MnCo3 in R-3m, (0001) surface, 9.9 Å film by DFT (r2SCAN) (remark: doubtful: it includes the strain energy of another functional's geometry) -> surface energy 2.10 J/m²
Ho₂PoS₂ in Immm, #71, (010)-oriented surface by r2SCAN+rVV10 -> surface energy 0.56 J/m²
Ca2LaGa6 in P6/mmm, (10-10) surface, 6.4 Å film by DFT (PBEsol) -> surface energy 1.12 J/m²
SnAg₂BeSe₄ in I-4, #82, (100)-oriented surface, 5.9 Å film by PET-OMat-S (machine-learned potential) -> surface energy 0.43 J/m²
MgNb2B6 in P6/mmm, (0001) surface by DFT (r2SCAN) -> surface energy 1.68 J/m²
Sc₅Se₈ in C2/m, #12, (31-2)-oriented surface, Se-terminated, with Se and Sc beneath by r2SCAN+rVV10 -> surface energy 0.58 J/m²
HgCsBr₃ in P3₁21, #152, (11-21)-oriented surface by r2SCAN+rVV10 -> surface energy 0.21 J/m²
Ag2TeO3 in P21/c, (111) surface by DFT (r2SCAN) -> surface energy 0.37 J/m²
GdRu3B2 in P6/mmm, (11-20) surface by DFT (r2SCAN) -> surface energy 2.26 J/m²
W₂HfO₆ in P2₁/c, #14, (11-1)-oriented surface by DFT (r2SCAN) -> surface energy 1.57 J/m²
CuLaBaTe₃ in Cmcm, #63, (011)-oriented surface by DFT (r2SCAN) -> surface energy 0.37 J/m²
K2NaCdF6 in I4/m, (100) surface, 6.0 Å film by DFT (PBEsol) -> surface energy 0.33 J/m²